Q: What does r²SCAN give for tetragonal Cu2BiInSe4 [I-42m, No. 121]?
A: The unit cell volume (16 atoms) is 419.5 Å³.

Task: estimate the LDA result for monoclinic CdZn3Se2STe [Cm, No. 8].
Answer: unit cell volume (16 atoms) 378.8 Å³